DFT results

formula & space group & method & result \\
\hline
In₃AsSe₃ & P3m1 & r2SCAN+rVV10 & unit cell volume 196.8 Å³; number of atoms in the cell 7; volume per atom 28.12 Å³ \\
ZnV₇ & I4/mmm & LDA & unit cell volume (16 atoms) 202.4 Å³ \\
B2 AgMg & Pm3̄m & r2SCAN & unit cell volume (Z = 1) 35.93 Å³ \\
GaInSb₂ & P3m1 & PBEsol+D3 & unit cell volume (4 atoms) 126.1 Å³ \\
Rh₂Ir₂RuCuW₂ & C222 & r2SCAN & unit cell volume (Z = 2) 224.4 Å³ \\
NaSr3Ta4O12 & Im-3 & r2SCAN & unit cell volume (40 atoms) 515.6 Å³; volume per atom 12.89 Å³ \\
LuBiHfO2 & I4mm & r2SCAN & unit cell volume (10 atoms) 171.1 Å³ \\
Mn₂B & I4/mcm & LDA & unit cell volume (Z = 4) 99.27 Å³ \\